DFT results

1. Au₂SrP (I-4m2, tetragonal), (100) surface, 6.5 Å thick layer: SevenNet-0 (machine-learned potential) surface energy γ 0.55 J m-2
2. Ga4Sb3As (I-42m), (110) surface: r2SCAN+rVV10 surface energy γ 0.71 J m-2
3. SrGe8O2 (P-3m1), (11-21) surface: r²SCAN surface energy γ 1.04 J m-2
4. VTiP (Pnma, orthorhombic), (210) surface, top layer P, then Ti: r²SCAN surface energy γ 2.15 J m-2
5. ReY₃C₃ (Cmcm, orthorhombic), (001) surface: r²SCAN surface energy γ 1.22 J m-2
6. Mo₄WNb (Cmm2, orthorhombic), (100) surface, 6.3 Å thick layer: HSE (remark: doubtful: it includes the strain energy of another functional's geometry) surface energy γ 3.67 J m-2
7. CdCN₂ (cadmium cyanamide) (R-3m, rhombohedral), (01-12) surface: r2SCAN+rVV10 surface energy γ 0.56 J m-2
8. Ho2Ni3Si5 (Ibam), (021) surface, no spin: r²SCAN surface energy γ 1.59 J m-2